DFT results

Calculations on fluorite-type HgF2 with DFT-HSE06 yield a unit cell volume (12 atoms) of 172.3 Å³ and a volume per atom of 14.36 Å³.
Calculations on tetragonal BeCo3O4 [I-42m] with DFT-PBEsol (remark: not the ground state; doubtful) yield a unit cell volume (Z = 2) of 151.2 Å³.
Calculations on Cd3SeTe2 [I4/mmm] with DFT-r2SCAN yield a unit cell volume (Z = 2) of 320.3 Å³.
With DFT (LDA), we obtain for orthorhombic TiMo2Si6 [C222] a unit cell volume (Z = 2) of 237.0 Å³ and a volume per atom of 13.17 Å³.
Calculations on RbMg4Bi2Sb [P4/mmm] with r2SCAN+rVV10 yield a unit cell volume (8 atoms) of 251.8 Å³.
Calculations on CuAu-ordered GaAlAs2 with PET-OMAD-S (machine-learned potential) yield a unit cell volume of 91.34 Å³, a number of atoms in the cell of 4 and a volume per atom of 22.84 Å³.
Calculations on monoclinic AlGaHfMoO8 [Cm] with DFT-r2SCAN yield a unit cell volume of 293.7 Å³ and a number of atoms in the cell of 24.
Calculations on monoclinic MgZn2Cd3Se3Te3 [Cm] with DFT-PBEsol yield a unit cell volume of 689.3 Å³, a number of formula units Z of 2 and a volume per atom of 28.72 Å³.
With GFN1-xTB (tight binding), we obtain for AlIn3N4 [Cm] a unit cell volume of 257.3 Å³ and a number of atoms in the cell of 16.
With MACE-MPA-0 (machine-learned potential), we obtain for stannite Cu2HgGeS4 [I-42m] a unit cell volume of 328.3 Å³, a number of atoms in the cell of 16 and a volume per atom of 20.52 Å³.
With DFT-r2SCAN, we obtain for W3MoC4 [Cmm2] a unit cell volume of 166.3 Å³ and a number of atoms in the cell of 16.
Calculations on tetragonal SrAg2S2 [I4_1/amd] with DFT-PBEsol yield a unit cell volume (20 atoms) of 459.5 Å³.
With DFT-r2SCAN, we obtain for tetragonal MnRhPdIn [I-4m2] a unit cell volume (Z = 2) of 125.1 Å³.
With DFT-r2SCAN, we obtain for orthorhombic RbAcTi2O6 [C222_1] a unit cell volume (40 atoms) of 532.8 Å³ and a volume per atom of 13.32 Å³.
With DFT-r2SCAN, we obtain for orthorhombic TaCu3 [Pmmn] a unit cell volume of 104.4 Å³ and a number of atoms in the cell of 8.
With DFT (LDA), we obtain for tetragonal AgAl2Te4 [P-42m] a unit cell volume (Z = 1) of 210.1 Å³.